DFT results

PBE predicts that YScIn₂N₄ (Pmm2) has a volume of the conventional unit cell (Z = 1) of 104.5 Å³.
HSEsol predicts that CsCl-type BaTe has a volume of the conventional unit cell of 72.66 Å³ and a number of atoms in the cell of 2.
rSCAN gives bcc In a volume of the conventional unit cell of 52.79 Å³ and a number of atoms in the cell of 2.
PET-MAD-S 1.6+D3(BJ) (machine-learned potential) predicts that ScAgMo₂O₈ (P-3m1) has a volume of the conventional unit cell of 185.3 Å³ and a number of formula units Z of 1.
SG4 gives Hf₃ZrGeSi (C2) a volume of the conventional unit cell of 224.1 Å³, a number of atoms in the cell of 12 and a volume per atom of 18.68 Å³.
BKS (force field) predicts that coesite (SiO₂) (C2/c) has a volume of the conventional unit cell of 555.9 Å³, a number of atoms in the cell of 48 and a volume per atom of 11.58 Å³.
PBEsol gives In6AlP5Sb2 (R3m) a volume of the conventional unit cell (hexagonal axes, Z = 3) of 1138 Å³ and a volume per atom of 27.11 Å³.
PBEsol gives Co₂NiFe₃ (C2/m) a volume of the conventional unit cell (12 atoms) of 131.1 Å³ and a volume per atom of 10.93 Å³.
PBEsol+U gives Fe2Si3Ge5As3P5 (P1) a volume of the conventional unit cell of 314.9 Å³ and a number of formula units Z of 1.
r2SCAN gives SrZnGa₂S₅ (P2₁2₁2₁) a volume of the conventional unit cell of 1684 Å³ and a number of atoms in the cell of 72.
MACE-MPA-0 (machine-learned potential) gives SnMg₃O₄ (P-4m2) a volume of the conventional unit cell of 110.7 Å³ and a number of formula units Z of 1.
r2SCAN gives RhCuAl₄ (P4/mmm) a volume of the conventional unit cell (6 atoms) of 98.55 Å³.
r2SCAN gives WPt₃ (Pmmn) a volume of the conventional unit cell of 121.8 Å³ and a number of atoms in the cell of 8.
SevenNet-0 (machine-learned potential) predicts that NiPt (C2/m) has a volume of the conventional unit cell (4 atoms) of 54.00 Å³ and a volume per atom of 13.50 Å³.
PBE gives Y₂Ni₃AsCl (R3m) a volume of the conventional unit cell (hexagonal axes) of 377.6 Å³, a number of formula units Z of 3 and a volume per atom of 17.98 Å³.
RPBE gives NdPO4 (P21/c) a volume of the conventional unit cell of 314.2 Å³ and a number of formula units Z of 4.
PBEsol gives CrN (P6₃/mmc) a volume of the conventional unit cell of 31.38 Å³ and a number of atoms in the cell of 4.
rMS-RPBEl predicts that MgCd2HgS4 (I-42m) has a volume of the conventional unit cell of 409.0 Å³, a number of formula units Z of 2 and a volume per atom of 25.56 Å³.
r2SCAN gives YCo6Ga6 (Immm) a volume of the conventional unit cell (26 atoms) of 357.5 Å³ and a volume per atom of 13.75 Å³.
LDA gives Mo₆IrPt (Pm-3) a volume of the conventional unit cell of 119.3 Å³ and a number of formula units Z of 1.
r2SCAN predicts that Sr2PtZn3 (Fmmm) has a volume of the conventional unit cell of 1157 Å³ and a number of formula units Z of 8.
MACE-MPA-0 (machine-learned potential) predicts that Ta₃Nb₄C₂N₅ (R3m) has a volume of the conventional unit cell (hexagonal axes) of 468.1 Å³ and a number of formula units Z of 3.
r2SCAN gives Ta₃B (Pmmm) a volume of the conventional unit cell (Z = 4) of 234.7 Å³.
r2SCAN gives Pd3Si (Pm-3m) a volume of the conventional unit cell (4 atoms) of 56.68 Å³.